* monoclinic Mn₆Fe₃CoNi₂ (space group Cm): DFT (PBEsol) average distance between Ni and its 12 nearest neighbours 2.435 Å, average distance between Co and its 12 nearest neighbours 2.424 Å
* tetragonal HfCu₂Al₅ (space group I4/mmm): DFT (r2SCAN) spectral reflectance R(λ) at 450 nm 55 %, spectral reflectance R(λ) at 550 nm 59 %, spectral reflectance R(λ) at 633 nm 56 %, spectral reflectance R(λ) at 650 nm 55 %
* La3C (space group R-3m), on the lattice of Y3C: DFT (PBEsol) avg. NN distance rNN 2.779 Å, average La-site bond length (first coordination sphere) 3.244 Å
* orthorhombic cobalt phosphosulfide (space group Pca2₁): DFT (r2SCAN) frequency of the strongest Raman-active phonon 372 cm⁻¹, area fraction of the most intense Raman line in per cent 21, differential Raman cross section per unit volume of the strongest line 1200 ×10⁻⁹ per cm per sr, Raman efficiency (total) 5500 ×10⁻⁹ per cm per sr, Tr(ε∞)/3 16.68
* orthorhombic calcium orthostannate (space group Pnma): r2SCAN+D3(BJ) lowest zone-center optical phonon frequency (negative if imaginary) 53.49 cm⁻¹, mean clamped-ion dielectric constant 3.301, zero-frequency electronic refractive index (directional average) 1.817
* rhombohedral Zn₃GaAlSe₆ (space group R3), point defect Si_Al, growth conditions giving the lowest defect formation energy: r2SCAN with HSE06 band edges formation energy at the VBM for charge state +1 -0.63 eV, formation energy at the VBM for charge state -1 3.77 eV
* tetragonal Ca₂Au₇In (space group P4̄m2): DFT (r2SCAN) (remark: elastically unstable) density 12.1 g/cm^3
* monoclinic Ag₂Te₂S(001) surface (space group C2/m), S-terminated, with Ag beneath: r2SCAN+rVV10 half the trace of the surface stress tensor (tensile positive) 0.4 N/m
* ZB gallium arsenide: HSEsol calculated direct gap Eg^dir 1.42 eV; vs experimental value: band gap 1.4 eV (300 K)
* trigonal Fr₃H₂Cl (space group P3̄m1): r2SCAN+rVV10 shifted to the HSE06 gap ordinary refractive index at 589 nm 1.77, RI at 589 nm (along c) 1.78
* LiF2H (space group R-3m): DFT (PBEsol) average volume per atom 8.4 Å³/atom
* tetragonal HfRuAl₅ (space group P4/mmm): DFT (r2SCAN) mean interband ε″ (800–2500 nm) 18
* orthorhombic LuCr₄Si₂ (space group Pnnm): DFT (r2SCAN) density 6.92 g/cm^3, E_hull (compound itself excluded from the hull) 52 meV per atom, atomisation energy per atom 4.27 eV atom⁻¹, DOS at the Fermi level 0.41 per eV per atom
* trigonal Bi₃OBr₇ (space group P3m1): r2SCAN shifted to the HSE06 gap + spin-orbit coupling ordinary refractive index at 589 nm 2.76, RI at 589 nm (along c) 2.59
* cubic CrMn₂Ga (space group Fm3̄m), under biaxial strain of -1.2% in the (001) plane: DFT (PBEsol) (remark: doubtful) lowest zone-center optical phonon frequency (negative if imaginary) 127.0 cm⁻¹
* YRh2GaGe (space group P4/nmm): rVV10 (remark: doubtful: it includes the strain energy of another functional's geometry) formation energy per atom -0.79 eV atom⁻¹